Calculated properties

With r2SCAN, we obtain for AuF4 [Fdd2] a net spin moment of 0.00 μB/atom.
With r2SCAN, we obtain for Bi$_{2}$Hf$_{6}$Zn [No. 189] a Fermi-level DOS projected onto Hf 5d orbitals (per eV per Hf atom) of 0.55, a Fermi-level DOS projected onto Zn 3d orbitals (per eV per Zn atom) of 0.026, a Fermi-level DOS projected onto Bi 6s orbitals (per eV per Bi atom) of 0.004 and a Fermi-level DOS projected onto Bi 6p orbitals (per eV per Bi atom) of 0.059.
Calculations on AlRh$_{2}$V [No. 123] with r2SCAN yield a net spin moment of 0.00 μB/atom.
Calculations on InRu$_{3}$Y$_{4}$ [No. 123] with r2SCAN yield a C$_{abs}$/V of a small sphere in water (400–700 nm) of 18 μm²/μm³ and a C$_{abs}$/V of a small sphere in water (700–1350 nm) of 6.4 μm²/μm³.
In the lab, SrMgF4 (Cmcm) shows a density of 3.9 g/cm³ (X-ray density, X-ray powder diffraction). With r2SCAN, we obtain for SrMgF4 [Cmc21] a crystal density of 3.92 g/cm³, an energy relative to the most stable decomposition products of 18 meV atom⁻¹ and a cohesive energy (E$_{coh}$) of 5.19 eV per atom.
With r2SCAN, we obtain for Au$_{5}$Hf [No. 12] a V$_{zz}$(Hf) of 8.20 ×10²¹ V/m², a η of the EFG at Hf of 0.47, a magnitude of e²qQ/h at the Hf site of 668 MHz and a highest nuclear quadrupole resonance frequency of hafnium of 140 MHz.
With r2SCAN+rVV10, we obtain for O$_{2}$PbPd [No. 74] an energy relative to the most stable decomposition products of -21 meV atom⁻¹ and a Fermi-level density of states of 0.02 per eV per atom.
Calculations on AgIn$_{2}$PSe$_{2}$ [No. 119] with LDA yield a shear modulus (VRH average) of 17.73 GPa, an aggregate Young's modulus Y (VRH) of 48.75 GPa, an elastic modulus C$_{11}$ of 95.15 GPa, an elastic modulus C$_{12}$ of 40.78 GPa, an elastic modulus C$_{13}$ of 57.54 GPa and an elastic modulus C$_{33}$ of 83.32 GPa.
Calculations on Ba$_{5}$Sn$_{3}$ [No. 140] with r2SCAN (remark: metallic, and in good metals electrons carry most of the heat) yield a B/G of 1.55, a longitudinal elastic wave velocity (v$_{l}$) of 2.93 km/s, a v$_{t}$ of 1.73 km/s, an average speed of sound of 1.92 km/s, a θ$_{D}$ of 161 K and a minimum lattice thermal conductivity of 0.28 W/(m K).
With r2SCAN, we obtain for Ge$_{2}$V [No. 140] a net spin moment of 0.00 μB/atom.
Calculations on AgGa$_{10}$La$_{2}$ [No. 139] with r2SCAN yield a K$_{0}$ of 75 GPa.
With HSE06, we obtain for Bi15Mg32AsO72 [P3] a calculated SOC-corrected band gap of 2.87 eV.
With r2SCAN, we obtain for NbSi$_{2}$Zr$_{2}$ [No. 127] a V$_{zz}$(Zr) of -2.78 ×10²¹ V/m², a η of the EFG at Zr of 0.82, a magnitude of e²qQ/h at the Zr site of 11.8 MHz, a highest nuclear quadrupole resonance frequency of zirconium of 3.23 MHz, a V$_{zz}$(Nb) of 2.89 ×10²¹ V/m² and a η of the EFG at Nb of 0.00.
With r2SCAN, we obtain for normal spinel Mg$_{2}$O$_{4}$Sn an electron effective mass m* of 0.32 mₑ.
Calculations on the Cl$_{3}$RbSn(100) surface [No. 11] (16.5 Å thick film) with PBEsol+D3 yield a calculated minimum vertical band gap of 3.334 eV.
Calculations on the AlI$_{2}$Pd$_{5}$(001) surface [No. 139] (terminated by I over 2 Pd) with r2SCAN+rVV10 yield an E$_{cleav}$ of 25.1 meV Å⁻² and a scalar surface stress ½ Tr f (positive if tensile) of 0.2 N/m.
With PET-OMAD-S (machine-learned potential), we obtain for Cu$_{3}$Sn$_{2}$ [No. 12] a V/N of 16.5 Å^3/atom.
Calculations on a neutral Y-on-La antisite (site 1 of 2) in La2YLuO6 [R3] (30-atom cell, from the pure elements) with BLYP (remark: doubtful: it includes the strain energy of another functional's geometry) yield a ΔE$_{f}$ of -0.77 eV.
With r2SCAN, we obtain for C$_{4}$N$_{4}$PtZn [No. 132] an E$_{coh}$ with spin-orbit coupling of 5.53 eV per atom.
With PET-MAD-S 1.6 (machine-learned potential), we obtain for RbBrF6 [R-3m] an E$_{form}$ of -1.63 eV per atom.
Calculations on the orthorhombic SiSr$_{2}$(100) surface (terminated by Sr over Sr and 2 Si) with r2SCAN yield an energy of filled surface states above the top of the valence band of 0.13 eV and a scalar surface stress ½ Tr f (positive if tensile) of 1.1 N/m.
Calculations on MgP$_{3}$Rh$_{6}$Si [No. 187] with r2SCAN yield a real dielectric function ε$_{1}$(633 nm) of 6.4 and an imaginary part of the relative permittivity at 633 nm of 19.
Calculations on a sheet of BiSb5SeTe8 [Cm] (1 layer) with LDA yield an electron effective mass m* of 0.10 mₑ.
With r2SCAN+rVV10, we obtain for MgSe$_{2}$ [No. 12] an E$_{form}$ of -0.87 eV per atom.